Ca₈Sb₅Te [I-4]; r2SCAN+rVV10; ρλ product along the least favorable axis 53.4 ×10⁻¹⁶ Ω m²